Within r²SCAN+U, triiron tetraoxide (Fe3O4) (#76) is found to have a cell volume V of 300.7 Å³ and a number of formula units Z of 4.